Calculated properties

With HISS, we obtain for GaAlB$_2$O$_6$ (space group R$\bar{3}$) a computed E$_g$ (HISS) of 8.26 eV and a computed E$_g$^dir − E$_g$ (HISS) of 0.02 eV.